First-principles data

- CeIn2 (space group Imma): DFT-r2SCAN interband ε2 at 3 eV 15, interband ε2 at 5 eV 7.9
- monoclinic Ca₂Sc₃S₆ (space group No. 12): DFT-r2SCAN interband ε2 at 3 eV 0.65, interband ε2 at 5 eV 6.5
- orthorhombic TiPd₆Au₂ (space group No. 69): DFT-r2SCAN interband ε2 at 3 eV 15, interband ε2 at 5 eV 5.0
- Sr3Ru4Ga4 (space group I-43m): DFT-r2SCAN interband ε2 at 3 eV 9.8, interband ε2 at 5 eV 5.0
- tetragonal Hf₃Si (space group No. 139): DFT-r2SCAN interband ε2 at 0.5 eV 50, interband ε2 at 0.75 eV 58, interband ε2 at 1 eV 51, interband ε2 at 1.25 eV 33, interband ε2 at 1.5 eV 26, interband ε2 at 2 eV 19
- hexagonal Ti₂NiP₂ (space group No. 194): DFT-r2SCAN interband ε2 at 0.5 eV 60, interband ε2 at 0.75 eV 49, interband ε2 at 1 eV 40, interband ε2 at 1.25 eV 33, interband ε2 at 1.5 eV 27, interband ε2 at 2 eV 15
- monoclinic Zr₂IrGa₃ (space group No. 8): DFT-r2SCAN interband ε2 at 3 eV 17, interband ε2 at 5 eV 10
- cubic Ir₂CuSn (space group No. 225): DFT-r2SCAN interband ε2 at 3 eV 12, interband ε2 at 5 eV 6.6